DFT results

Within r2SCAN+rVV10, tetragonal InSnO<sub>2</sub>F (space group P4mm) is found to have a calculated E<sub>g</sub> of the non-polar reference phase of 1.46 eV. monoclinic (NO<sub>2</sub>)<sub>2</sub>(S<sub>3</sub>O<sub>10</sub>) (space group Cc) was studied in r2SCAN+rVV10, where its calculated E<sub>g</sub> of the non-polar reference phase equals 2.38 eV. orthorhombic Bi<sub>3</sub>MnO<sub>6</sub> (space group Cmc2<sub>1</sub>) was studied in r2SCAN+U, where its calculated E<sub>g</sub> of the non-polar reference phase equals 0.89 eV. rhombohedral CoGa<sub>2</sub>TiO<sub>6</sub> (space group R3) was studied in r2SCAN+U, where its calculated E<sub>g</sub> of the non-polar reference phase equals 2.73 eV. monoclinic B<sub>2</sub>S<sub>2</sub>O<sub>9</sub> (space group C2) was studied in r2SCAN+rVV10, where its calculated E<sub>g</sub> of the non-polar reference phase equals 7.09 eV. monoclinic LaBi<sub>3</sub>Fe<sub>4</sub>O<sub>12</sub> (space group Pm) was studied in r2SCAN+U, where its calculated E<sub>g</sub> of the non-polar reference phase equals 1.48 eV.